Computed values

compound & symmetry & method & remark & result \\
\hline
MnCoB2 & P21/m & GGA-PBEsol & not the ground state & cell volume 62.15 Å³; number of formula units Z 2; volume per atom 7.768 Å³ \\
trigonal Na2TiN2 & #164 & GGA-PBEsol & - & cell volume 73.28 Å³; number of atoms in the cell 5; volume per atom 14.66 Å³ \\
rhombohedral BaLaCoPtO6 & #148 & r2SCAN+U & - & cell volume (hexagonal axes, 60 atoms) 792.6 Å³ \\
ZrCu & Pm-3m & GGA-PBEsol & - & cell volume (Z = 1) 33.60 Å³ \\
tetragonal V2CoIrSi2 & #115 & PET-MAD-S 1.6 (machine-learned potential) & - & cell volume 172.6 Å³; number of formula units Z 2; volume per atom 14.38 Å³ \\
tetragonal CeCuOSe & #129 & GGA-PBEsol & - & cell volume (8 atoms) 132.5 Å³ \\
rhombohedral Li8NpO6 & #148 & r2SCAN+U & - & cell volume (hexagonal axes) 434.7 Å³; number of atoms in the cell 45 \\
triclinic SrCa3Pd4In2 & #1 & GGA-PBEsol & - & cell volume (10 atoms) 230.2 Å³ \\
Rb2NaIrCl6 & P-3m1 & r2SCAN+SOC & - & cell volume 285.1 Å³; number of formula units Z 1 \\
CsNaHgTe2 & I-4m2 & vdW-DF-C09 & - & cell volume 345.3 Å³; number of atoms in the cell 10 \\
rhombohedral Sn2TiSe6 & #148 & HSE06+D3(BJ) & - & cell volume (hexagonal axes) 636.9 Å³; number of formula units Z 3; volume per atom 23.59 Å³ \\
rhombohedral K2SrBe2F8 & #166 & r²SCAN & - & cell volume (hexagonal axes, Z = 3) 509.7 Å³; volume per atom 13.07 Å³ \\
tetragonal Mg2SnSiAs4 & #82 & r2SCAN+rVV10 & - & cell volume (16 atoms) 403.0 Å³ \\
1T-titanium(IV) selenide & - & rev-vdW-DF2 & - & cell volume 64.29 Å³; number of atoms in the cell 3 \\
Ba2Sr4N3H3 & C2/m & GGA-PBEsol & - & cell volume 476.3 Å³; number of atoms in the cell 24 \\
orthorhombic anhydrous magnesium sulfate & #31 & GGA-PBEsol & - & cell volume (12 atoms) 128.4 Å³ \\
cubic cobaltous oxide & #225 & LAK & not the ground state & cell volume 77.34 Å³; number of formula units Z 4 \\
tetragonal ThMnCoSb2 & #139 & r²SCAN & - & cell volume (20 atoms) 422.6 Å³; volume per atom 21.13 Å³ \\
WRuCu2 & Ama2 & r2SCAN+D3(BJ)-ATM & - & cell volume 209.2 Å³; number of atoms in the cell 16 \\
tetragonal TaRu & #129 & SOGGA11 & - & cell volume 65.48 Å³; number of formula units Z 2; volume per atom 16.37 Å³ \\
Pb5SSe2Te2 & Immm & GGA-PBEsol & - & cell volume 597.1 Å³; number of formula units Z 2 \\
orthorhombic W2NiC2 & #25 & r²SCAN & - & cell volume (Z = 12) 627.6 Å³; volume per atom 10.46 Å³ \\
hexagonal YPdP & #187 & GGA-PBEsol & - & cell volume (3 atoms) 55.09 Å³ \\
rhombohedral Pb3Ge5 & #160 & r²SCAN & - & cell volume (hexagonal axes, 24 atoms) 682.4 Å³; volume per atom 28.43 Å³ \\